First-principles data

C7H12AgN5S3 in P-1, no. 2 by HSE06 hybrid DFT -> calculated least direct gap 4.69 eV, calculated band gap with spin-orbit coupling 4.56 eV
YCrO4 in I4122 by GW (G₀W₀@HSE06) -> calculated least direct gap 2.68 eV, calculated band gap with spin-orbit coupling 2.44 eV, distance between the two spins' valence tops 2.03 eV, distance between the two spins' conduction bottoms 0.43 eV, quasiparticle weight at valence top 0.76, quasiparticle weight at conduction bottom 0.75